First-principles data

r2SCAN+U gives the barium praseodymium manganese oxide BaPrMn$_{2}$O$_{5}$ (space group P4/mmm, no. 123) a largest spin moment within a sphere without 4f moments of 3.69 μB.